Computed values

formula, space group, functional, result
La4Ga2O, I4/mmm, r2SCAN meta-GGA, interband contribution to ε_2 at 0.5 eV 38; interband contribution to ε_2 at 0.75 eV 40; interband contribution to ε_2 at 1 eV 25; interband contribution to ε_2 at 1.25 eV 26; interband contribution to ε_2 at 1.5 eV 23; interband contribution to ε_2 at 2 eV 17
Pd6SnTeS, "I4mm, no. 107", r2SCAN meta-GGA, interband contribution to ε_2 at 3 eV 7.0; interband contribution to ε_2 at 5 eV 5.2
SrCu6Sn6, Immm, r2SCAN meta-GGA, interband contribution to ε_2 at 3 eV 13; interband contribution to ε_2 at 5 eV 6.6
Nb3WMo, "C2/m, no. 12", r2SCAN meta-GGA, interband contribution to ε_2 at 0.5 eV 82; interband contribution to ε_2 at 0.75 eV 54; interband contribution to ε_2 at 1 eV 38; interband contribution to ε_2 at 1.25 eV 29; interband contribution to ε_2 at 1.5 eV 27; interband contribution to ε_2 at 2 eV 25
CaRuSn, "P4/nmm, no. 129", r2SCAN meta-GGA, interband contribution to ε_2 at 0.5 eV 5.4; interband contribution to ε_2 at 0.75 eV 22; interband contribution to ε_2 at 1 eV 28; interband contribution to ε_2 at 1.25 eV 28; interband contribution to ε_2 at 1.5 eV 22; interband contribution to ε_2 at 2 eV 15
Ag2Sb3Te3Se2, "I4/mmm, no. 139", r²SCAN+rVV10, interband contribution to ε_2 at 0.5 eV 48; interband contribution to ε_2 at 0.75 eV 28; interband contribution to ε_2 at 1 eV 22; interband contribution to ε_2 at 1.25 eV 20; interband contribution to ε_2 at 1.5 eV 17; interband contribution to ε_2 at 2 eV 15
CrZn2Ga, P4/mmm, r2SCAN meta-GGA, interband contribution to ε_2 at 0.5 eV 32; interband contribution to ε_2 at 0.75 eV 27; interband contribution to ε_2 at 1 eV 20; interband contribution to ε_2 at 1.25 eV 28; interband contribution to ε_2 at 1.5 eV 27; interband contribution to ε_2 at 2 eV 25
Y2NiAg, "P21/m, no. 11", r2SCAN meta-GGA, interband contribution to ε_2 at 0.5 eV 57; interband contribution to ε_2 at 0.75 eV 55; interband contribution to ε_2 at 1 eV 34; interband contribution to ε_2 at 1.25 eV 26; interband contribution to ε_2 at 1.5 eV 18; interband contribution to ε_2 at 2 eV 17
Ni2NbAl, "P63/mmc, no. 194", r2SCAN meta-GGA, interband contribution to ε_2 at 0.5 eV 18; interband contribution to ε_2 at 0.75 eV 25; interband contribution to ε_2 at 1 eV 31; interband contribution to ε_2 at 1.25 eV 19; interband contribution to ε_2 at 1.5 eV 14; interband contribution to ε_2 at 2 eV 36
Ca2Fe5B4, "Fmmm, no. 69", r2SCAN meta-GGA, interband contribution to ε_2 at 3 eV 12; interband contribution to ε_2 at 5 eV 6.5
Ni8Al2Si, "C2/m, no. 12", r2SCAN meta-GGA, interband contribution to ε_2 at 0.5 eV 75; interband contribution to ε_2 at 0.75 eV 51; interband contribution to ε_2 at 1 eV 39; interband contribution to ε_2 at 1.25 eV 33; interband contribution to ε_2 at 1.5 eV 25; interband contribution to ε_2 at 2 eV 17
Ca5Ga5Sn, P-6m2, r2SCAN meta-GGA, interband contribution to ε_2 at 3 eV 12; interband contribution to ε_2 at 5 eV 6.4